Simulation summary

FrCmCl4 in P-1, at 300 K by r2SCAN+rVV10 => phonon thermal conductivity 0.59 W/mK, lattice thermal conductivity without isotope scattering 0.60 W/mK, κ_L at 100 nm grain size 0.49 W/mK, lattice thermal diffusivity 0.47 mm²/s, C_V/V 1.27 MJ/(m³ K), anharmonic phonon linewidth as a percentage of phonon frequency (weighted by heat capacity) 5.7
Ca7NiIr2O12 in R32, at 300 K by r2SCAN+U => phonon thermal conductivity 2.0 W/mK, lattice thermal conductivity without isotope scattering 2.0 W/mK, κ_L at 100 nm grain size 1.7 W/mK, lattice thermal diffusivity 0.73 mm²/s, C_V/V 2.76 MJ/(m³ K), anharmonic phonon linewidth as a percentage of phonon frequency (weighted by heat capacity) 6.1